Computed values

With HSE06, we obtain for the zinc self-interstitial (Zn_{i}) in rhombohedral KZn4P3 (R-3m) (remark: further charges may be stable) a transition level above valence band (+2/0) of 0.76 eV and a transition level below conduction band (+2/0) of 0.44 eV.
Calculations on a sulfur vacancy (V_{S}) in rhombohedral ordered Hg0.5Cd0.5Se0.5S0.5 (R3m) with HSE06 (remark: further charges may be stable) yield a transition level above valence band (+2/0) of 0.65 eV and a transition level below conduction band (+2/0) of 0.04 eV.
With r2SCAN with HSE06 band edges, we obtain for a substitutional indium atom (In_{Ge}) in diamond-cubic Ge a transition level above valence band (0/-1) of 0.06 eV and a transition level below conduction band (0/-1) of 0.71 eV. In experiments on Ge (Fd-3m), the defect level above the valence band is 11.99 meV (for In, acceptor) and the defect level above the valence band is 0.0112 eV (for In, acceptor, ionization energy).
Calculations on a selenium-on-zinc antisite defect (Se_{Zn}) in rhombohedral ordered ZnSe0.25S0.75 (R3m) (site 3a at 0 0 0.5) with DD-RSH-CAM (remark: further charges may be stable) yield a transition level above valence band (+2/+1) of 0.23 eV, a transition level below conduction band (+2/+1) of 3.11 eV, a transition level above valence band (+1/0) of 0.65 eV, a transition level below conduction band (+1/0) of 2.70 eV, a transition level above valence band (0/-1) of 2.06 eV and a transition level below conduction band (0/-1) of 1.28 eV.
With r2SCAN+rVV10 with HSE06 band edges, we obtain for a rubidium vacancy (V_{Rb}) in cubic Rb2PtCl6 (Fm-3m) (remark: further charges may be stable) a transition level above valence band (0/-1) of 0.97 eV and a transition level below conduction band (0/-1) of 2.18 eV.
Calculations on Zr on Hf's site next to a vacancy of O in monoclinic HfO2 (P21/c) with PBE0 yield a transition level above valence band (+2/+1) of 3.96 eV, a transition level above valence band (+1/0) of 4.40 eV, a transition level above valence band (0/-1) of 5.55 eV and a transition level above valence band (-1/-2) of 5.98 eV.
Calculations on nitrogen incorporated on the oxygen sublattice (N_{O}) in monoclinic Li5ReO6 (C2/m) (site 4i at 0.27 0 0.73) with HSE06 yield a transition level above valence band (+3/+2) of 1.90 eV and a transition level below conduction band (+3/+2) of 1.70 eV.
With r2SCAN with HSE06 band edges, we obtain for arsenic incorporated on the silicon sublattice (As_{Si}) in pseudocubic Si3P4 (P-43m) (remark: further charges may be stable) a transition level above valence band (+1/0) of 0.97 eV and a transition level below conduction band (+1/0) of 0.04 eV.
With DD-RSH-CAM, we obtain for N on O's site in NaCaSiO3(OH) (P21) (site 2a at 0.29 0.69 0.29) (remark: further charges may be stable) a transition level above valence band (0/-1) of 4.15 eV and a transition level below conduction band (0/-1) of 4.62 eV.
Calculations on fluorine incorporated on the oxygen sublattice (F_{O}) in trigonal Rb2TbYO4 (P-3m1) (site 2d at 1/3 2/3 0.91) with HSE06 (remark: further charges may be stable; 4f levels left out) yield a transition level above valence band (+1/0) of 5.26 eV and a transition level below conduction band (+1/0) of 0.05 eV.
With r2SCAN with HSE06 band edges, we obtain for sodium incorporated on the calcium sublattice (Na_{Ca}) in beta-Ca3N2 a transition level above valence band (0/-1) of 0.46 eV and a transition level below conduction band (0/-1) of 1.26 eV.
With r2SCAN with HSE06 band edges, we obtain for a tungsten-on-strontium antisite defect (W_{Sr}) in monoclinic Ba2SrWO6 (C2/m) (remark: further charges may be stable) a transition level above valence band (+5/+4) of 0.86 eV and a transition level below conduction band (+5/+4) of 3.44 eV.
Calculations on a potassium vacancy (V_{K}) in monoclinic KBOF2 (P21/c) (site 4e at 0.1 0.09 0.43) with r2SCAN with HSE06 band edges (remark: further charges may be stable) yield a transition level above valence band (0/-1) of 2.55 eV and a transition level below conduction band (0/-1) of 5.56 eV.
With r2SCAN with HSE06 band edges, we obtain for an indium-on-tantalum antisite defect (In_{Ta}) in monoclinic InTa(PO4)2(SO4) (Cc) (remark: further charges may be stable) a transition level above valence band (-1/-2) of 2.30 eV and a transition level below conduction band (-1/-2) of 2.75 eV.
Calculations on copper incorporated on the zirconium sublattice (Cu_{Zr}) in m-ZrO2 with r2SCAN with HSE06 band edges yield a transition level above valence band (-1/-2) of 1.89 eV, a transition level below conduction band (-1/-2) of 3.31 eV, a transition level above valence band (-2/-3) of 3.97 eV and a transition level below conduction band (-2/-3) of 1.23 eV.
Calculations on the hydrogen-aluminum pair (H_{i}–Al_{Zn}) in B4 ZnO with PBE0 (remark: at or just beyond a band edge in HSE06) yield a transition level above valence band (+2/0) of 3.07 eV and a transition level below conduction band (+2/0) of 0.14 eV.
Calculations on fluorine incorporated on the oxygen sublattice (F_{O}) in monoclinic LaBiO4 (C2/c) (site 8f at 0.16 0.29 0.66) with r2SCAN with HSE06 band edges (remark: further charges may be stable) yield a transition level above valence band (+1/-1) of 1.98 eV and a transition level below conduction band (+1/-1) of 0.48 eV.
Calculations on interstitial Lu in M'-LuTaO4 (P2/c) with HSE06 yield a transition level above valence band (+3/+2) of 4.26 eV, a transition level below conduction band (+3/+2) of 1.49 eV, a transition level above valence band (+2/+1) of 4.48 eV and a transition level below conduction band (+2/+1) of 1.27 eV.
With r2SCAN with HSE06 band edges, we obtain for hafnium incorporated on the yttrium sublattice (Hf_{Y}) in hexagonal YF3 (P63/m) a transition level above valence band (+1/0) of 8.42 eV, a transition level below conduction band (+1/0) of 2.01 eV and a transition level above valence band (-2/-3) of 10.30 eV.
Calculations on a bromine-on-oxygen antisite defect (Br_{O}) in triclinic NdMoO4Br (P-1) (site 2i at 0.19 0.43 0.7) with HSE06 (remark: 4f levels left out) yield a transition level above valence band (+1/0) of 1.48 eV and a transition level below conduction band (+1/0) of 1.58 eV.
Calculations on magnesium incorporated on the scandium sublattice (Mg_{Sc}) in orthorhombic BaCuScTe2Se (Cmcm) with r2SCAN+rVV10 with HSE06 band edges yield a transition level above valence band (0/-1) of 0.01 eV and a transition level below conduction band (0/-1) of 1.00 eV.
Calculations on S on Se's site in pyrite-type MgSe2 (Pa-3) with HSE06 yield a transition level above valence band (0/-1) of 2.25 eV, a transition level below conduction band (0/-1) of 0.39 eV, a transition level above valence band (-1/-2) of 2.36 eV and a transition level below conduction band (-1/-2) of 0.27 eV.
Calculations on the magnesium-carbon pair (Mg_{Al}–C_{Al}) in alpha-Al2O3 with HSE06 yield a transition level above valence band (0/-1) of 5.20 eV, a transition level below conduction band (0/-1) of 2.90 eV, a transition level above valence band (-1/-2) of 5.45 eV and a transition level below conduction band (-1/-2) of 2.66 eV.
Calculations on interstitial As in SbO(AsO4) (P212121) with r2SCAN with HSE06 band edges (remark: further charges may be stable) yield a transition level above valence band (+3/+1) of 2.03 eV and a transition level below conduction band (+3/+1) of 1.94 eV.